Simulation summary

- Al1 Au1 Ti1 (110) in I4mm, No. 107, t_film = 10.4 Å: MGGAC density of states within about 0.2 eV of the Fermi level 0.712 states/eV per atom
- Ga1 Ru8 in I4/mmm, No. 139, in the unit cell of Cu8Ga: r2SCAN+rVV10 density of states within about 0.2 eV of the Fermi level 0.658 states/eV per atom
- Al4 Pt2 Ti1 in R-3m, No. 166, +1.5% isotropic strain within the (11-20) plane: PBEsol density of states within about 0.2 eV of the Fermi level 0.568 states/eV per atom, spin polarisation near the Fermi level 53.38 %, largest spin moment on one atom 0.496 μB, energy relative to the unstrained cell 5.377 meV/atom, mean in-plane stress, positive in tension 3.725 GPa
- Au4 Nb1, (0001)-cut slab, parent-cubic {111} orientation, with a thickness of about 12 Å: MGGAC density of states within about 0.2 eV of the Fermi level 0.474 states/eV per atom
- Ru2Pt in R32: vdW-DF-C09 density of states within about 0.2 eV of the Fermi level 1.129 states/eV per atom
- C1 N1 Nb1 W1 in Pm, No. 6: rev-vdW-DF2 density of states within about 0.2 eV of the Fermi level 0.314 states/eV per atom
- Co3Pd5 in P4/mmm: r2SCAN density of states within about 0.2 eV of the Fermi level 0.797 states/eV per atom, spin polarisation near the Fermi level -63.60 %, largest spin moment on one atom 2.213 μB
- Cu2 Pb1 S2 Te1 in Imm2, No. 44, at 1.5 gigapascals: LDA density of states within about 0.2 eV of the Fermi level 0.707 states/eV per atom
- C1 Cr1 N1 Nb1 (11-20) in R3m, No. 160, t_film = 4.6 Å: PBEsol density of states within about 0.2 eV of the Fermi level 0.721 states/eV per atom, spin polarisation near the Fermi level 3.18 %, largest spin moment on one atom 0.352 μB
- Mo1 Se3 Te3 W2 in P3m1, No. 156, at 4 gigapascals: r2SCAN-L density of states within about 0.2 eV of the Fermi level 0.355 states/eV per atom
- VPtS2Te2 in P2/m: vdW-DF-cx density of states within about 0.2 eV of the Fermi level 0.476 states/eV per atom, spin polarisation near the Fermi level 41.86 %, largest spin moment on one atom 1.433 μB
- Mg3Pt3Ga2 in Immm: HSE06 density of states within about 0.2 eV of the Fermi level 0.233 states/eV per atom